DFT results

Task: estimate the r2SCAN result for La₂InSbO₇ (Imma).
Answer: isochoric heat capacity C_V at T = 50 K 37 J/(mol K), isochoric heat capacity C_V at T = 100 K 98 J/(mol K), isochoric heat capacity C_V at T = 200 K 179 J/(mol K), isochoric heat capacity C_V at T = 298 K 219 J/(mol K), isochoric heat capacity C_V at T = 600 K 257 J/(mol K) and isochoric heat capacity C_V at T = 1000 K 268 J/(mol K)

Task: estimate the PBEsol+DMFT result for HfW₂VC₄ (P4/mmm).
Answer: Sommerfeld parameter γ 10.288 mJ/(mol K²)

Task: estimate the PBEsol+DMFT result for SrRu₂S₄O₂ (C2) (+1% biaxial strain parallel to (001)).
Answer: Sommerfeld parameter γ 7.362 mJ/(mol K²)

Q: What does r²SCAN+rVV10 give for amorphous Si12Te82Se6 (remark: a learned potential made the glass)?
A: The S_vib at T = 300 K is 5.75 k_B per atom and the E_ZPE is 21.9 meV atom⁻¹.

Q: What does r²SCAN+rVV10 give for glassy HfO₂-Nb₂O₅ (molar ratio 75.8:24.2) (remark: a learned potential made the glass)?
A: The S_vib at T = 300 K is 2.38 k_B per atom and the E_ZPE is 69.7 meV atom⁻¹.

Q: What does r²SCAN+U give for SrNi₃(CO₃)₄ (R32)?
A: The 50 K vibrational entropy is 20 J/(mol K), the 100 K vibrational entropy is 82 J/(mol K), the 200 K vibrational entropy is 216 J/(mol K), the 298 K vibrational entropy is 328 J/(mol K), the 600 K vibrational entropy is 582 J/(mol K) and the 1000 K vibrational entropy is 806 J/(mol K).

Task: estimate the PBEsol+DMFT result for ruthenium monosilicide (RuSi) (P4/nmm).
Answer: Sommerfeld parameter γ 2.580 mJ/(mol K²)

Task: estimate the r²SCAN+rVV10 result for Cs4SiTe4 (P-43n).
Answer: isochoric heat capacity C_V at T = 50 K 151.2 J/(mol K), isochoric heat capacity C_V at T = 100 K 189.0 J/(mol K), isochoric heat capacity C_V at T = 200 K 210.6 J/(mol K), isochoric heat capacity C_V at T = 298 K 217.8 J/(mol K), isochoric heat capacity C_V at T = 600 K 222.3 J/(mol K) and isochoric heat capacity C_V at T = 1000 K 224.1 J/(mol K)

Q: What does r2SCAN give for Ca₆AuN₃ (P2₁/m)?
A: The distance to the convex hull is 94 meV atom⁻¹, the atomisation energy per atom is 3.85 eV/atom, the DOS at E_F is 0.32 per eV per atom, the band-structure Sommerfeld coefficient γ_band is 7.4 mJ/(mol K²), the mass density is 3.84 g/cm3 and the formation energy per atom including spin-orbit coupling is -0.821 eV/atom.

Q: What does r2SCAN give for Ba₃Al₂F₁₂ (Pnnm)?
A: The isochoric heat capacity C_V at T = 50 K is 82 J/(mol K), the isochoric heat capacity C_V at T = 100 K is 182 J/(mol K), the isochoric heat capacity C_V at T = 200 K is 299 J/(mol K), the isochoric heat capacity C_V at T = 298 K is 352 J/(mol K), the isochoric heat capacity C_V at T = 600 K is 403 J/(mol K) and the isochoric heat capacity C_V at T = 1000 K is 416 J/(mol K).

Q: What does r2SCAN give for Ag₂GaAl₂ (P3̄m1)?
A: The distance to the convex hull is 78 meV atom⁻¹, the atomisation energy per atom is 3.11 eV/atom, the DOS at E_F is 0.33 per eV per atom, the band-structure Sommerfeld coefficient γ_band is 3.85 mJ/(mol K²) and the mass density is 6.75 g/cm3.

Task: estimate the PET-MAD, harmonic, at constant volume, on a structure that the potential relaxed and DFT didn't result for TiMo₄Ga₂ (Pmm2).
Answer: harmonic heat capacity at 298 K by a learned potential 162.4 J/(mol K)

Q: What does PBEsol+DMFT give for AgPd4Sn (F-43m) (on the lattice of AgCu4Sn)?
A: The Sommerfeld parameter γ is 6.816 mJ/(mol K²).

Task: estimate the PBEsol+DMFT result for Ir3RuO8 (Immm) (+2% uniaxial strain along [100]).
Answer: Sommerfeld parameter γ 18.31 mJ/(mol K²)

Q: What does r2SCAN give for FeCo₆Ge (P6̄m2)?
A: The distance to the convex hull is 158 meV atom⁻¹, the atomisation energy per atom is 4.56 eV/atom, the DOS at E_F is 1.02 per eV per atom, the band-structure Sommerfeld coefficient γ_band is 19.28 mJ/(mol K²) and the mass density is 8.97 g/cm3.

Task: estimate the r2SCAN result for alpha-aluminum fluoride (AlF3) (R3̄c).
Answer: isochoric heat capacity C_V at T = 50 K 6.0 J/(mol K), isochoric heat capacity C_V at T = 100 K 24.8 J/(mol K), isochoric heat capacity C_V at T = 200 K 56.4 J/(mol K), isochoric heat capacity C_V at T = 298 K 73.6 J/(mol K), isochoric heat capacity C_V at T = 600 K 91.6 J/(mol K) and isochoric heat capacity C_V at T = 1000 K 96.8 J/(mol K)
Experimentally, it has a heat capacity of 75.1 J/(mol K) (298 K).